Task: estimate the r2SCAN result for monoclinic YSc5C4 [C2/m].
Answer: cell volume 349.4 Å³ and number of formula units Z 2

Task: estimate the r2SCAN result for orthorhombic CuPS [Pnma].
Answer: cell volume 207.6 Å³ and number of formula units Z 4